DFT results

formula	symmetry	case	measured	theory	remark	result
Ca2Cu3ZnP4	P-4m2	-	-	r2SCAN	-	average Bader volume per Ca atom 13.1 Å³; average Bader volume per Cu atom 13.1 Å³; average Bader volume per Zn atom 13.1 Å³; average Bader volume per P atom 20.9 Å³
Y4AsTeSe2	P2/m	-	-	r2SCAN+rVV10	-	stiffness coefficient c44 64.5 GPa; stiffness coefficient c55 64.2 GPa; stiffness coefficient c66 46.7 GPa; stiffness coefficient c15 -25.4 GPa; stiffness coefficient c25 26.0 GPa; stiffness coefficient c35 1.3 GPa
monoclinic Na2PuSbTe4	P2/m	-	-	r2SCAN+rVV10	-	hole eff. mass (b direction) 0.19 m₀; mh* at 11° from [10−1] 3.3 m₀; mh* at 11° from [101] 7.6 m₀
sinoite (Si2N2O)	-	substitutional aluminum on the silicon site adjacent to a nitrogen monovacancy	-	HSE06	Al_Si–v_N can rearrange into a lower defect	spin magnetic moment in the 0 charge state 0 μB; spin magnetic moment in the -1 charge state 1 μB; spin magnetic moment in the -2 charge state 0 μB
chalcopyrite AgAlSe2	-	+1% axial strain in the [001] direction	unstrained AgAlSe2 (chalcopyrite, I-42d): band gap 2.55 eV	GLLB-SC	-	computed band gap Eg 2.6 eV
tetragonal Ti8CuAg3	P4/mmm	-	-	r2SCAN	-	absorptive part of the interband relative permittivity at 3 eV 12; absorptive part of the interband relative permittivity at 5 eV 5.9
Zr2TiAu	Ama2	-	-	r2SCAN	-	ωp 2.57 eV; Fermi velocity vF (rms) 2.31 ×10⁵ m/s; ρλ 18.7 ×10⁻¹⁶ Ω m²; smallest intraband plasma frequency 2.36 eV; Drude plasma energy (maximum over directions) 2.68 eV; resistivity–mean free path product along the best axis 17.4 ×10⁻¹⁶ Ω m²
ScMgSb	P4/nmm	-	-	r2SCAN+rVV10	-	mean atomic volume 23 Å3/atom
ZrW2 on top of gallium arsenide (100)	-	-	-	r2SCAN with HSE06 band edges	this method failed its lab check	n-type barrier height 0.39 eV; p-type barrier height 0.84 eV
tetragonal Y9Mg5Ni4	P4/mmm	-	-	r2SCAN	-	CIE 1976 lightness 76; colour parameter a* 3; CIELAB b* -1; chroma in the CIE L*a*b* colour space 3
triclinic Ag2HgBr2I2	P1	-	-	r2SCAN	-	formation energy from the elements -0.5 eV per atom
hexagonal Zr6SiB11 (30-34)	P-62m	-	-	r2SCAN	-	specific surface energy 2.5 J/m2
tetragonal Ru2MnAl	P4/mmm	-	-	r2SCAN	-	Mn quadrupolar coupling magnitude 8.17 MHz; max. NQR freq. (Mn) 2.44 MHz; EFG Vzz (Al) -0.59 ×10²¹ V/m²; EFG asymmetry parameter η at the Al site 0.31; Al quadrupolar coupling magnitude 2.08 MHz; max. NQR freq. (Al) 0.613 MHz
orthorhombic Sr2MgZrS5	Cmc21	-	-	r2SCAN	-	powder SHG coefficient 2.49 pm/V; largest second-harmonic generation d coefficient for all-parallel polarisations 4.41 pm/V; Miller's ratio 0.026 pm/V
tetragonal BaPtSb	I41md	-	-	r2SCAN+rVV10	-	Bader partial charge averaged over Ba sites 1.32 e; Bader partial charge averaged over Pt sites -1.07 e; Bader partial charge averaged over Sb sites -0.25 e
tetragonal Y2ScInN4	I-4m2	-	-	PBEsol	-	formation energy from the elements -1.4 eV per atom
CeTi2O6	C2/m	-	-	r2SCAN	-	magnetic moment per atom 0.0 μB per atom
trigonal SrNpZrO6	P-31c	-	-	r2SCAN+U	-	site-resolved magnetic moment (Np) 1.05 μB; site-resolved magnetic moment (O) -0.05 μB
triclinic LiTl2GdCl6	P-1	-	-	r2SCAN+rVV10	-	site-resolved magnetic moment (Gd) 6.94 μB
SrIr2Si2	I4/mmm	-	-	HSE03	-	computed band gap Eg 0.0 eV
hexagonal NaBeSb	P63/mmc	-	-	r2SCAN	-	average electronic part of the relative permittivity 8.533; polarization-averaged long-wavelength refractive index 2.921
triclinic Rb2I4O11	P1	-	-	HSE06	-	computed band gap Eg 4.4 eV
tetragonal Ti2CrIr2PdAl2	P-4m2	-	-	r2SCAN	-	wavelength of the dip in R(λ) 450 nm; reflectance at the local minimum of the reflection spectrum 45 %
orthorhombic Y3Rh2Si3	Cmcm	-	-	r2SCAN	-	magnetic moment per atom 0.0 μB per atom